DFT results

- yavapaiite-type BaGeP$_{2}$O$_{8}$, neutral phosphorus vacancy defect (Vac$_\text{P}$), P-rich limit: DFT (r2SCAN) unrelaxed E$_{form}$ 16.35 eV, Δμ$_{tot}$ 1 Bohr magnetons
- FeY$_{4}$Ge$_{8}$ (Pmm2): DFT (r2SCAN) heat of formation -0.6 eV/atom
- Sr$_{2}$SbH (P4/nmm): r2SCAN+rVV10 E(VB) − E(VB−1) 0.00 eV
- BaAgRhF6 (P312), holes: r2SCAN with spin–orbit coupling (remark: The holes are so heavy that they may hop rather than move in bands, which the calculation assumes) S at carrier concentration 1e+18 cm⁻³ and T = 300 K 832 μV/K, S at carrier concentration 1e+19 cm⁻³ and T = 300 K 633 μV/K, S at carrier concentration 1e+20 cm⁻³ and T = 300 K 434 μV/K, S at carrier concentration 1e+21 cm⁻³ and T = 300 K 233 μV/K
- ordered CdSn$_{0.5}$Si$_{0.5}$P$_{2}$ (I$\bar{4}$), phosphorus vacancy defect (Vac$_\text{P}$), optimal growth conditions for forming the defect: r2SCAN with HSE06 band edges energy of defect formation with the Fermi level at the gap centre 1.88 eV
- Ti$_{3}$Y (P6$_{3}$/mmc), lattice parameters set to YZr$_{3}$ values: hybrid DFT (HSE06) theoretical electronic band gap 0.0 eV
- C$_{4}$S$_{6}$ (P2$_{1}$/c), at 3 GPa: DSH theoretical lowest direct bandgap 2.286 eV
- BaNiC2 (Amm2): r2SCAN with spin–orbit coupling (remark: The undoped crystal's own electrons and holes change the coefficient by 10 μV/K or more up to 10¹⁸ per cm³ at 300 K, up to 10²⁰ at 600 K and up to 10²⁰ at 900 K, and the second set's often at heavier doping and lower temperature too. Those values, of which some even have their sign reversed, hang on the gap, and on giving electrons and holes the same relaxation time. r2SCAN usually makes a gap too narrow. HSE06 gives these bands a gap of 0.77 eV) thermopower S (undoped, T = 300 K) -77 μV/K, thermopower S (undoped, T = 600 K) -81 μV/K, thermopower S (undoped, T = 900 K) -79 μV/K
- CuMg$_{2}$Ge (P2$_{1}$/m): DFT (r2SCAN) dip position in the reflection spectrum 690 nm, minimum reflectance of the dip 53 %
- SnZn$_{2}$Rh$_{3}$ (P$\bar{3}$m1): DFT (r2SCAN) intensity reflection coefficient at 450 nm 48 %, intensity reflection coefficient at 550 nm 53 %, intensity reflection coefficient at 633 nm 51 %, intensity reflection coefficient at 650 nm 51 %
- AlYSe$_{3}$ (Pm): r2SCAN+rVV10 C46 -0.9 GPa
- ordered ScAs$_{0.5}$Sb$_{0.5}$ (Imma): DFT-PBEsol heat of formation -1.2 eV/atom
- Sc2Cu4As5 (I4/mmm): DFT (r2SCAN) mean atoms-in-molecules (AIM) charge on Sc 1.63 e, mean atoms-in-molecules (AIM) charge on Cu 0.19 e, mean atoms-in-molecules (AIM) charge on As -0.80 e
- Gd2(C2O4)(HPO3)2·4H2O (P-1): DFT (r2SCAN) H–O nearest-neighbor distance 0.97 Å, C–O nearest-neighbor distance 1.25 Å, H–P nearest-neighbor distance 1.40 Å, P–O nearest-neighbor distance 1.52 Å, Gd–O nearest-neighbor distance 2.32 Å
- NbLaCa$_{2}$O$_{6}$ (R3): DFT (r2SCAN) C11 222 GPa, C12 111 GPa, C13 79.1 GPa, C33 152 GPa, C44 47.5 GPa, C14 6.0 GPa
- BiAuNa$_{2}$ (Cmcm), p-type carriers: r2SCAN with spin–orbit coupling (remark: The undoped crystal's own electrons and holes change the coefficient by 10 μV/K or more up to 10¹⁸ per cm³ at 300 K, up to 10¹⁹ at 600 K and up to 10²⁰ at 900 K, and the second set's often at heavier doping and lower temperature too. Those values hang on the gap, and on giving electrons and holes the same relaxation time. r2SCAN usually makes a gap too narrow. HSE06 gives these bands a gap of 0.39 eV) S at carrier concentration 1e+18 cm⁻³ and T = 300 K 465 μV/K, S at carrier concentration 1e+19 cm⁻³ and T = 300 K 281 μV/K, S at carrier concentration 1e+20 cm⁻³ and T = 300 K 117 μV/K, S at carrier concentration 1e+21 cm⁻³ and T = 300 K 41 μV/K
- SrK$_{2}$I$_{4}$ (C2/m): DD-r2SCANH theoretical lowest direct bandgap 6.277 eV
- Tl2MgMnBr6 (P21/c): r2SCAN+U+rVV10 mean atoms-in-molecules (AIM) charge on Tl 0.72 e, mean atoms-in-molecules (AIM) charge on Mg 1.72 e, mean atoms-in-molecules (AIM) charge on Mn 1.38 e, mean atoms-in-molecules (AIM) charge on Br -0.75 e
- CaGa$_{4}$O$_{7}$(20$\bar{1}$) (C2/c)/Ga$_{4}$GeO$_{8}$(20$\bar{1}$) (C2/m): r2SCAN+rVV10 minimum distance across the interface d$_{min}$ 1.94 Å, interface dipole potential -1.34 eV
- Tl$_{2}$Sr (P6$_{3}$/mmc): DFT (r2SCAN) D(E$_{F}$) with spin-orbit interaction 0.20 per eV per atom
- Be4SiN4 (P2/m): DFT (r2SCAN) net magnetic moment μ 0.0 μB per atom
- Al2IBr (C2/m), on the lattice of Ga2IBr: rVV10 frequency of the lowest Γ-point optical mode (negative values denote imaginary frequencies) -31.48 cm⁻¹
- Zn$_{3}$Y (Pnma): DFT (r2SCAN) ħω_p (intraband, unscreened) 3.78 eV, lowest principal unscreened plasma frequency 3.21 eV, lowest plasmon excitation energy 13.34 eV, localised surface plasmon Q factor (−ε$_{1}$/ε$_{2}$) for 633 nm light 0.08, α$_{s}$ (opaque sample) 40 %, visible light transmittance of a 10 nm film 23 %
- calcium pentafluoroaluminate (CaAlF$_{5}$) (P2$_{1}$2$_{1}$2$_{1}$): DFT (r2SCAN) r2SCAN E$_{g}$ w/o SOC 8.46 eV